Calculated properties

Ag₄CuAu₃As₄ [No. 121]; MACE-MPA-0 (machine-learned potential); cell volume V 458.1 Å³; number of formula units Z 2
Sc₅AlN₆ [No. 12]; PBE; unit cell volume 264.7 Å³; number of atoms in the cell 24
beta-cristobalite-type germanium dioxide [No. 122]; PET-OMAD-S (machine-learned potential); unit cell volume 193.6 Å³; number of formula units Z 4
KScS₂ [No. 166]; r2SCAN; volume of the conventional unit cell (hexagonal axes, Z = 3) 276.0 Å³
γ′-gallium selenide; optB88-vdW; volume of the unit cell (hexagonal axes) 306.7 Å³; number of formula units Z 6
ScGaAlInO₆ [No. 146]; LDA; cell volume V (hexagonal axes) 308.0 Å³; number of atoms in the cell 30
Hg₃SSe₂ [No. 164]; PBEsol; volume of the unit cell (6 atoms) 132.5 Å³; volume per atom 22.09 Å³
RuCoCuAl [No. 99]; r2SCAN; volume of the unit cell 49.03 Å³; number of formula units Z 1
ordered Ta₀.₅Nb₀.₅N [No. 69]; MS0; unit cell volume (48 atoms) 604.7 Å³
Cs₂LaU₃O₁₂ [No. 166]; r2SCAN; cell volume (hexagonal axes) 1092 Å³; number of formula units Z 3; volume per atom 20.22 Å³
Rh₃Pb₂Se₂ [No. 166]; MACE-MPA-0 (machine-learned potential); cell volume V (hexagonal axes) 433.2 Å³; number of atoms in the cell 21; volume per atom 20.63 Å³
KCo2Se2 [I4/mmm]; r2SCAN (remark: doubtful: it relaxed to a cell whose proportions differ from the given one's by over 8%); cell volume 208.3 Å³; number of formula units Z 2; volume per atom 20.83 Å³
Zn2SeTe [P3m1]; PBEsol; conventional cell volume (4 atoms) 100.4 Å³
VNiC [P42/mmc]; r2SCAN; volume of the conventional unit cell (6 atoms) 61.56 Å³
BaMgAu2Zn2 [C2/m]; MACE-MPA-0 (machine-learned potential); cell volume (12 atoms) 277.6 Å³
ordered Ge₀.₇₅Si₀.₂₅O₂ [No. 148]; PBE; unit cell volume (hexagonal axes) 315.6 Å³; number of atoms in the cell 36
FeAl₂Cd₄ [No. 12]; MACE-MPA-0 (machine-learned potential); volume of the conventional unit cell 535.1 Å³; number of atoms in the cell 28
La₃ThO₅N [No. 6]; r2SCAN; conventional cell volume 163.6 Å³; number of formula units Z 1
La₄Ru₂Ag [No. 9]; r2SCAN; conventional cell volume (Z = 4) 770.8 Å³; volume per atom 27.53 Å³
rutile manganese(II) fluoride; MS2; volume of the unit cell (Z = 2) 78.90 Å³
Zr3TiO8 [I-42m]; PET-OMat-S (machine-learned potential); conventional cell volume 271.6 Å³; number of formula units Z 2
ordered CuIn₀.₅Al₀.₅Te₂ [No. 82]; r2SCAN; cell volume 461.1 Å³; number of atoms in the cell 16
Rb3LuCl6 [R-3]; PBEsol; unit cell volume (hexagonal axes) 1014 Å³; number of formula units Z 3
Ge3Si [P3m1]; r2SCAN; cell volume 88.06 Å³; number of atoms in the cell 4; volume per atom 22.02 Å³
cobalt(II) oxide [No. 131]; SevenNet-0 (machine-learned potential); conventional cell volume (4 atoms) 47.71 Å³; volume per atom 11.93 Å³
Pb₃STe₂ [No. 164]; r2SCAN; unit-cell volume 191.5 Å³; number of formula units Z 1
TlNaCu₂Se₂ [No. 164]; PBEsol; cell volume V 127.6 Å³; number of atoms in the cell 6
theta-Al₂Cu [No. 140]; EAM (force field); cell volume V (12 atoms) 176.6 Å³
Hf₃AlP [No. 63]; PET-OMat-S (machine-learned potential); unit cell volume (20 atoms) 397.0 Å³
Mo₂RhNi [No. 123]; LDA; unit cell volume (4 atoms) 52.89 Å³
ordered Ge₀.₁₂₅Si₀.₈₇₅ [No. 215]; PBE; volume of the unit cell (8 atoms) 167.1 Å³
RbTlRhCl₆ [No. 149]; r²SCAN+rVV10; unit cell volume 276.3 Å³; number of formula units Z 1; volume per atom 30.70 Å³